Formula & Space group & System & Method & Remark & Result & experiment \\
\hline
BaMg2Bi2 & I4/mmm & - & PBEsol & - & softest optical mode frequency at q = 0 (negative if unstable) 52.71 cm⁻¹ & - \\
hexagonal diamond Si & - & ε_biax = +1.5% in the (0001) plane & r2SCAN & - & softest optical mode frequency at q = 0 (negative if unstable) 110.4 cm⁻¹; lattice thermal conductivity at 300 K, averaged over x, y and z 119.6 W m-1 K-1; lattice thermal conductivity κ⊥ (normal to c) at 300 K 124.6 W m-1 K-1; c-axis component of the lattice thermal conductivity tensor at 300 K 109.5 W m-1 K-1; mean phonon thermal conductivity κph at 300 K, excluding phonon-isotope scattering 127.9 W m-1 K-1 & unstrained Si (Fd-3m): thermal conductivity 150 W/(m K) (bulk); unstrained Si (diamond, Fd-3m): thermal conductivity 1.5 W/(cm K) \\
CsRb2TaSe4 & I-42m & - & r2SCAN & - & softest optical mode frequency at q = 0 (negative if unstable) 31.94 cm⁻¹; ε∞ (isotropic average) 3.675; directionally averaged long-wavelength refractive index 1.917; birefringence Δn (ne − no) 0.025 & - \\
SrZrPd2 & P4/mmm, #123 & ε_biax = -0.5% in the (001) plane & r2SCAN & - & softest optical mode frequency at q = 0 (negative if unstable) 63.20 cm⁻¹ & - \\
Pb7S5Se2 & R3m, #160 & - & PET-OMAD-S (machine-learned potential) & - & softest optical mode frequency at q = 0 (negative if unstable) 24.01 cm⁻¹ & - \\
SrIn2O4 & Fd-3m, #227 & - & PBEsol & - & softest optical mode frequency at q = 0 (negative if unstable) 93.93 cm⁻¹; lattice thermal conductivity at 300 K, averaged over x, y and z 9.611 W m-1 K-1; mean phonon thermal conductivity κph at 300 K, excluding phonon-isotope scattering 9.622 W m-1 K-1 & - \\
MnB4 & Pnnm & - & SevenNet-0 (machine-learned potential) & - & softest optical mode frequency at q = 0 (negative if unstable) 155.5 cm⁻¹ & - \\
Mg2Zr2Al & I4/mmm, #139 & - & r2SCAN & - & softest optical mode frequency at q = 0 (negative if unstable) 105.2 cm⁻¹ & - \\
ordered Sc3Si0.5Ge0.5C & Fm-3m, #225 & ε_biax = +1.6% in the (001) plane & r2SCAN & - & softest optical mode frequency at q = 0 (negative if unstable) 74.52 cm⁻¹ & - \\
Ag2PbCdCl6 & R3, #146 & - & PBEsol & - & softest optical mode frequency at q = 0 (negative if unstable) 39.94 cm⁻¹ & - \\
La2Zn5Sn3 & P-4m2 & - & PBEsol & - & softest optical mode frequency at q = 0 (negative if unstable) -34.24 cm⁻¹ & - \\
MgPtIn & I4mm & - & SevenNet-l3i5 (machine-learned potential) & - & softest optical mode frequency at q = 0 (negative if unstable) 109.7 cm⁻¹ & - \\
LaAlTa2O8 & Cmmm & - & MACE-MPA-0 (machine-learned potential) & - & softest optical mode frequency at q = 0 (negative if unstable) -210.7 cm⁻¹ & - \\
Ca4Pt & Pm-3m, #221 & - & LDA & - & softest optical mode frequency at q = 0 (negative if unstable) 61.63 cm⁻¹ & - \\
AlGeTe3 & P-31m, #162 & lattice fixed to that of AlSiTe3 & LDA & - & softest optical mode frequency at q = 0 (negative if unstable) 56.80 cm⁻¹ & - \\
TiAuZnSn & Pmmm & - & PBEsol & - & softest optical mode frequency at q = 0 (negative if unstable) 48.22 cm⁻¹ & - \\
Sn3Pb2Si3 & P3m1 & - & PBEsol & - & softest optical mode frequency at q = 0 (negative if unstable) 28.35 cm⁻¹ & - \\
Mo3Au2 & I4/mmm, #139 & - & r2SCAN & - & softest optical mode frequency at q = 0 (negative if unstable) 102.5 cm⁻¹ & - \\
Pb6CdSe7 & I4/mmm, #139 & - & PET-OMat-S (machine-learned potential) & - & softest optical mode frequency at q = 0 (negative if unstable) -54.66 cm⁻¹ & - \\
LaScO3 & R3c & - & r2SCAN & - & softest optical mode frequency at q = 0 (negative if unstable) 65.71 cm⁻¹ & - \\
ScPtLi2 & P4/mmm, #123 & at 10 GPa & PET-OMat-S (machine-learned potential) & - & softest optical mode frequency at q = 0 (negative if unstable) 128.0 cm⁻¹ & - \\
SnPt2S2Se4 & C2, #5 & - & PET-OMat-S+D3(BJ) (machine-learned potential) & doubtful: it relaxed to a cell whose proportions differ from the given one's by over 8% & softest optical mode frequency at q = 0 (negative if unstable) 68.29 cm⁻¹ & - \\
Li5HBr3F & Cm, #8 & - & SevenNet-l3i5 (machine-learned potential) & - & softest optical mode frequency at q = 0 (negative if unstable) -284.5 cm⁻¹ & - \\
HfFeIrIn & F-43m & - & r2SCAN & - & softest optical mode frequency at q = 0 (negative if unstable) 161.3 cm⁻¹ & - \\
Ag3PS4 & P-43m, #215 & (111) biaxial strain, ε∥ = +1.5%, ε⊥ = 0 & PBEsol & - & softest optical mode frequency at q = 0 (negative if unstable) 19.48 cm⁻¹ & - \\
Cu4Ag4Ge & I4/mmm, #139 & - & r2SCAN & - & softest optical mode frequency at q = 0 (negative if unstable) 57.99 cm⁻¹ & - \\
ordered TiIn0.5Ga0.5 & P4/mmm, #123 & - & HSE06 & - & softest optical mode frequency at q = 0 (negative if unstable) 104.2 cm⁻¹ & - \\
MnPd2Ga & Fm-3m, #225 & - & HSE06 & - & softest optical mode frequency at q = 0 (negative if unstable) 115.0 cm⁻¹ & - \\
Cu2CdPbO2Te2 & Fmm2, #42 & at 2 GPa & PBEsol & - & softest optical mode frequency at q = 0 (negative if unstable) 31.41 cm⁻¹ & - \\
Ca2PtNiGe2 & P-4m2, #115 & - & HISS & - & softest optical mode frequency at q = 0 (negative if unstable) 22.97 cm⁻¹ & - \\
LiSr2CuBi2 & P-6m2, #187 & - & PET-MAD-S 1.6 (machine-learned potential) & - & softest optical mode frequency at q = 0 (negative if unstable) 51.99 cm⁻¹ & - \\
Cs2PdH2 & I4/mmm, #139 & - & PET-OMat-S (machine-learned potential) & - & softest optical mode frequency at q = 0 (negative if unstable) 25.85 cm⁻¹ & - \\